Simulation summary

Within DFT (r2SCAN), NbPt (No. 38) is found to have a D(E) averaged from about 0.2 eV below to about 0.2 eV above E_F of 0.860 states/eV per atom.